Calculated properties

Within PBEsol, Ga4PAs2Sb (space group Pm, no. 6) is found to have a conventional cell volume of 187.4 Å³ and a number of formula units Z of 1.
Within Stillinger-Weber (force field), HgZnSeTe (space group P3m1, no. 156) is found to have a conventional cell volume of 112.9 Å³ and a number of formula units Z of 1.
CsIF (space group I4/mmm) was studied in SevenNet-l3i5+D3(BJ) (machine-learned potential), where its conventional cell volume (12 atoms) equals 411.4 Å³ and its volume per atom equals 34.28 Å³.
Lu2PdAg (space group P4/mmm) was studied in PBEsol, where its conventional cell volume (Z = 1) equals 81.97 Å³.
PrAlH6 (space group R-3m) was studied in PET-OMat-S (machine-learned potential), where its conventional cell volume (hexagonal axes, 24 atoms) equals 227.2 Å³.
Within r²SCAN, Cu2In (space group Fd-3m, no. 227) is found to have a conventional cell volume (24 atoms) of 351.3 Å³.
HfPt3S8 (space group P-3m1, no. 164) was studied in MACE-MPA-0+D3(BJ) (machine-learned potential), where its conventional cell volume (Z = 1) equals 227.6 Å³.
Within PBEsol+D3, Cs2CdPbI6 (space group Fm-3m, no. 225) is found to have a conventional cell volume of 1744 Å³, a number of atoms in the cell of 40 and a volume per atom of 43.59 Å³.
Within r²SCAN, NaLaZr2O6 (space group Imm2, no. 44) is found to have a conventional cell volume of 270.5 Å³ and a number of formula units Z of 2.
Within r²SCAN, TaMn (space group Pm-3m, no. 221) is found to have a conventional cell volume (Z = 1) of 28.24 Å³.
ScHfAs (space group P4/nmm) was studied in PET-OMAD-S (machine-learned potential), where its conventional cell volume equals 116.4 Å³, its number of formula units Z equals 2 and its volume per atom equals 19.41 Å³.
Within r²SCAN, Nb4VS8 (space group P63/mmc, no. 194) is found to have a conventional cell volume of 473.5 Å³ and a number of formula units Z of 2.
WV2 (space group Fd-3m) was studied in PBE, where its conventional cell volume equals 341.9 Å³ and its number of atoms in the cell equals 24.
Within MACE-MPA-0 (machine-learned potential), barium hafnium sulfide (space group P4mm, no. 99) is found to have a conventional cell volume (5 atoms) of 124.6 Å³.
hematite (ferric oxide) was studied in PBEsol (remark: doubtful), where its conventional cell volume (hexagonal axes, Z = 6) equals 253.9 Å³.
HgZnTe2 (space group P63mc, no. 186) was studied in r²SCAN, where its conventional cell volume equals 255.2 Å³ and its number of atoms in the cell equals 8.